Simulation summary

Formula  Symmetry  Case  Functional  Remark  Result
BiCa$_{2}$I  R$\bar{3}$m  H interstitial  r2SCAN+rVV10, against HSE06's band edges  -  defect's donor level, below the conduction-band bottom 1.13 eV; defect's acceptor level, above the valence-band top 0.45 eV; defect's deepest level, from the nearer band edge 0.45 eV; formation energy of interstitial H⁺ at the valence-band top 0.95 eV
Ge$_{4}$SiSe$_{6}$  Cc  substitutional Tl on the Ge site  r2SCAN+rVV10, against HSE06's band edges  -  defect's donor level, below the conduction-band bottom 1.56 eV; defect's acceptor level, above the valence-band top 0.13 eV; defect's deepest level, from the nearer band edge 0.13 eV
ruthenium carbide  F$\bar{4}$3m  H interstitial  r2SCAN, against HSE06's band edges  -  defect's donor level, below the conduction-band bottom 0.23 eV; defect's acceptor level, above the valence-band top 1.06 eV; defect's deepest level, from the nearer band edge 0.23 eV; formation energy of interstitial H⁺ at the valence-band top 0.84 eV
La2Pd3O9  I23  N on O's site  r2SCAN, against HSE06's band edges  -  defect's donor level, below the conduction-band bottom 1.51 eV; defect's acceptor level, above the valence-band top 2.33 eV; defect's deepest level, from the nearer band edge 1.39 eV
SnCaTe$_{2}$  P4/mmm  H interstitial  r2SCAN, against HSE06's band edges  -  defect's donor level, below the conduction-band bottom 0.38 eV; defect's deepest level, from the nearer band edge 0.17 eV; defect's acceptor level, above the valence-band top 0.17 eV; formation energy of interstitial H⁺ at the valence-band top 1.75 eV
SnCdAg$_{2}$Se$_{2}$S$_{2}$  C2  Mg interstitial  r2SCAN+rVV10, against HSE06's band edges  -  defect's donor level, below the conduction-band bottom 0.06 eV; defect's deepest level, from the nearer band edge 0.06 eV
beta-Ga2O3  C2/m  Co on Ga's site  r2SCAN, against HSE06's band edges  -  defect's donor level, below the conduction-band bottom 2.77 eV; defect's acceptor level, above the valence-band top 3.20 eV; defect's deepest level, from the nearer band edge 1.41 eV; peak of the defect's emission 2.12 eV; defect's classical barrier to capture 1.75 eV
MgC$_{20}$N$_{2}$F$_{28}$  P$\bar{1}$  substitutional Ge on the N site  r2SCAN+rVV10, against HSE06's band edges  -  defect's donor level, below the conduction-band bottom 3.64 eV; defect's acceptor level, above the valence-band top 3.58 eV; defect's deepest level, from the nearer band edge 1.48 eV; peak of the defect's emission 2.93 eV; defect's classical barrier to capture 3.31 eV
Ga$_{2}$Ti$_{6}$O  Fm$\bar{3}$m  H interstitial  a hydrogen-like model (on r2SCAN's band mass)  a hydrogen-like estimate  defect's donor level, below the conduction-band bottom 0.00 eV; defect's deepest level, from the nearer band edge 0.00 eV
Mg2SnGeP4  I-4  Fe on Ge's site  r2SCAN, against HSE06's band edges  -  defect's donor level, below the conduction-band bottom 1.99 eV; defect's acceptor level, above the valence-band top 0.70 eV; defect's deepest level, from the nearer band edge 0.70 eV